When C₄H₁₈Cl₆Hg₃N₂O₂S₂ (No. 2) is calculated with DFT (r2SCAN), the r²SCAN bandgap excluding SOC is 3.23 eV.

We ran DFT (r2SCAN) on defect chalcopyrite HgAl₂S₄ and found that its avg. Bader vol. (Hg) is 24.0 Å³, its avg. Bader vol. (Al) is 5.2 Å³ and its avg. Bader vol. (S) is 31.2 Å³.

We ran DFT (r2SCAN) on the (010) surface of ZnBe2O3 (Cmc21) and found that its surface IP is 6.75 eV.

We ran DFT (r2SCAN) on the (10-10) surface plane of aphthitalite (K₁.₅Na₀.₅SO₄) (terminated by a half layer of KNa, with 2 O beneath) and found that its occupied surface-state level above the bulk VBM is 0.12 eV and its azimuthally averaged tensile surface stress is -0.2 N/m.

We ran DFT (r2SCAN) on CaScAgAu (No. 99) and found that its bare Drude plasma energy is 4.98 eV, its minimum unscreened plasma energy over polarizations is 4.48 eV, its lowest-energy plasmon is 11.01 eV, its localised surface plasmon Q factor (−ε_1/ε_2) for 633 nm light is 0.65, its α_s (opaque sample) is 37 % and its luminous transmittance of a 10 nm thick film is 49 %.

When inverse spinel Fe₂TiO₄ (No. 74) is calculated with vdW-DF3-opt2 (remark: in the model cell's axes, which needn't be the real crystal's), the elastic modulus C11 is 214 GPa, the elastic modulus C12 is 126 GPa, the elastic modulus C13 is 140 GPa, the elastic modulus C33 is 224 GPa, the elastic modulus C44 is 45.3 GPa and the elastic modulus C66 is 28.9 GPa.

When AuHI (No. 69) is calculated with r²SCAN+rVV10, the effective mass of electrons is 0.50 m_0.

When ScPO₄ (No. 63) is calculated with DFT (r2SCAN), the Sc 3d PDOS per atom integrated over occupied states is 1.1, the mean energy of the filled scandium 3d states measured from the valence band edge is -3.46 eV, the P 3p PDOS per atom integrated over occupied states is 1.0, the mean energy of the filled phosphorus 3p states measured from the valence band edge is -5.11 eV, the O 2p PDOS per atom integrated over occupied states is 5.0 and the mean energy of the filled oxygen 2p states measured from the valence band edge is -2.82 eV.

We ran DFT (r2SCAN) on Sc₂MnFeGe₂ (No. 72) and found that its stiffness coefficient c44 is 66.8 GPa, its stiffness coefficient c55 is 44.1 GPa and its stiffness coefficient c66 is 66.8 GPa.

When Ag₅CoSn₂ (No. 160) is calculated with PET-OMat-S (machine-learned potential), the cell volume per atom is 18.3 Å^3/atom.

We ran DFT (r2SCAN) on Heusler ThAu₂In(111) surface and found that its surface formation energy is 1.04 J/m2.

We ran r²SCAN+rVV10 on ordered InBr₀.₂₅Cl₀.₇₅ (No. 31) and found that its V_zz at the Br nucleus is 3.52 ×10²¹ V/m², its asymmetry parameter of the electric field gradient at Br is 0.09, its Br quadrupolar coupling magnitude is 26.3 MHz and its frequency of the uppermost Br NQR line is 13.2 MHz.

We ran DFT (r2SCAN) on the (121) surface of BeCdGe2As4 (I-4) and found that its surface formation energy is 0.67 J/m2.

When Co₂Ti₃Sb(PO₄)₆ (No. 1) is calculated with r²SCAN+U, the n-type DOS effective mass is 14 m_0, the effective density of states in the conduction band at 300 K is 1.3e+21 per cm³, the gap to the next-higher conduction band in the same spin channel is 0.13 eV, the energy separation to the opposite-spin conduction band minimum is 0.00 eV, the hole DOS effective mass is 12 m_0 and the effective density of states in the valence band at 300 K is 1.1e+21 per cm³.

We ran DFT (r2SCAN) on Ca₃CuGa₂ (No. 62) and found that its maximum ρλ over the transport axes is 41.5 ×10⁻¹⁶ Ω m².

When YRuAl₂ (No. 63) (on the lattice of YCoAl2) is calculated with optB86b-vdW, the calculated band gap is 0.00 eV.